DFT results

Within DFT-r2SCAN, a neutral Ba vacancy in BaRh2Ge2 (space group I4/mmm) (Ba-rich) is found to have a formation energy without structural relaxation of 3.40 eV and a change in total magnetization of 0.0 μB.
A neutral vacant Ba site in MnBaAsF (space group P4/nmm) (under barium-rich conditions) was studied in DFT-r2SCAN, where its formation energy without structural relaxation equals 6.35 eV and its change in total magnetization equals 0.0 μB.
A neutral Ni vacancy in CoNi7Si8 (space group P-1) (site 2i at 0.29 0.6 0.38, Ni-rich) was studied in DFT-r2SCAN, where its formation energy without structural relaxation equals 2.33 eV and its change in total magnetization equals 0.0 μB.
A neutral vacant Mg site in ZnMgSi2As4 (space group I-4) (under magnesium-rich conditions) was studied in DFT-r2SCAN, where its formation energy without structural relaxation equals 3.81 eV.
Within DFT-r2SCAN, a neutral vacant O site in Al4Ga2O9 (space group P-3c1) (Wyckoff site 12g, x = 0.03, y = 0.37, z = 0.92, oxygen-rich environment) is found to have a formation energy without structural relaxation of 6.86 eV and a change in total magnetization of 0.0 μB.
Within DFT-r2SCAN, a neutral vacant Ga site in Al2GaAs3 (space group Cc) (under gallium-rich conditions) is found to have a formation energy without structural relaxation of 4.20 eV and a change in total magnetization of 3 μB.
Within DFT-r2SCAN, a neutral vacant Ir site in IrMg3 (space group P63/mmc) (under iridium-rich conditions) is found to have a formation energy without structural relaxation of 2.47 eV and a change in total magnetization of 0.0 μB.
A neutral S vacancy in Sr2P2S6 (space group P21/c) (site 4e at 0.36 0.5 0.26, S-rich) was studied in DFT-r2SCAN, where its formation energy without structural relaxation equals 1.75 eV and its change in total magnetization equals 0.0 μB.